Within SCAN, HfNbV2O8 in P2/m (remark: another spin order may be lower) is found to have a net magnetic moment of 3.00 μB/formula unit.
Within r2SCAN meta-GGA, D022 VPd3 in I4/mmm (remark: other calculations of this phase find no net moment) is found to have a net magnetic moment of 1.26 μB/formula unit.
CdS4SiSr in Ama2, orthorhombic was studied in DFT (PBE), where its net magnetic moment equals 0.00 μB/formula unit.
CrSi2 in P4/mmm was studied in DFT (PBEsol) (remark: not the ground state), where its net magnetic moment equals 1.56 μB/formula unit.
Ni9Au2O13 in P2/m was studied in r2SCAN meta-GGA (remark: the magnetic order is undecided), where its net magnetic moment equals 0.58 μB/formula unit.
Within r2SCAN+rVV10, 312 MAX phase C2GeTi3 is found to have a net magnetic moment of 0.00 μB/formula unit.
Within r2SCAN meta-GGA, Zn6VO4(PO4)3 in P1 is found to have a net magnetic moment of 0.00 μB/formula unit.
Within r2SCAN+rVV10, Rb3Pd4F12 in Im-3m is found to have a net magnetic moment of 0.00 μB/formula unit.